Calculated properties

With r²SCAN + spin-orbit coupling, we obtain for Cd1 Hg1 Te2 (Cm, monoclinic) (remark: The undoped crystal's own electrons and holes change the coefficient by 10 μV/K or more up to 10¹⁸ per cm³ at 300 K, up to 10¹⁹ at 600 K and up to 10¹⁹ at 900 K, and the second set's often at heavier doping and lower temperature too. Those values, of which some even have their sign reversed, hang on the gap, and on giving electrons and holes the same relaxation time. r2SCAN usually makes a gap too narrow. HSE06 gives these bands a gap of 0.46 eV) a thermopower S (undoped, best-conducting direction, 300 K) of -143 uV/K, a thermopower S (undoped, best-conducting direction, 600 K) of -98 uV/K, a thermopower S (undoped, best-conducting direction, 900 K) of -82 uV/K, an undoped Seebeck coefficient along the second-best conducting direction at 300 K of -141 uV/K, an undoped Seebeck coefficient along the second-best conducting direction at 600 K of -97 uV/K and an undoped Seebeck coefficient along the second-best conducting direction at 900 K of -82 uV/K.

As measured, SiC (6H, P63mc) has a defect level above the valence band of 0.249 eV (for Al, acceptor, one of several levels listed). As measured, SiC (phase not stated) has a defect level above the valence band of 260 meV (for Al, acceptor). Calculations on C-site Al in 21R-SiC (3a site at (0, 0, 0.27)) with r²SCAN with HSE06 band edges (remark: further charges may be stable) yield a (0/−1) CTL above the VBM of 2.35 eV and a (0/−1) CTL below the CBM of 0.38 eV.

With r²SCAN+U, we obtain for Mn2 O7 Zn3 (Cmc21, orthorhombic) a volume magnetization μ0M of 0.61 T.

With r²SCAN+U, we obtain for Fe1 O8 Rh3 Zn2 (R-3m, rhombohedral) (at T = 600 K) a cubic anharmonic force as a percentage of the harmonic force at classical thermal displacements of 21, a four-phonon scattering as a percentage of all scattering of heat-carrying phonons of 10 and a percentage of κ_lat carried by phonon coherences of 3.

With r2SCAN meta-GGA, we obtain for Al1 Au1 Ga1 (P42/mmc, tetragonal) a reflectance at a wavelength of 450 nm of 61 %, a reflectance at a wavelength of 550 nm of 43 %, a reflectance at a wavelength of 633 nm of 46 % and a reflectance at a wavelength of 650 nm of 52 %.

Calculations on a ZrH2(101)/Cu(100) stack, fit 3 with r²SCAN+rVV10 yield a work of separation of 2.48 J/m2, a minimum interfacial distance of 1.74 Å and a Φ(ZrH2) − Φ(Cu) of -0.863 eV.

Calculations on Ge1 S4 Si1 (P-3m1, trigonal) (superlattice with 2/2 periodicity) with rVV10 yield a formation energy from the elements of -0.44 eV atom⁻¹.

With r2SCAN meta-GGA, we obtain for Ge1 La2 Ni2 P1 (P-6m2, hexagonal) a formation energy from the elements of -1.00 eV atom⁻¹.